Experimental results

formula & method & standard entropy [k_B per atom] \\
\hline
I (298 K) & experiment & 7 \\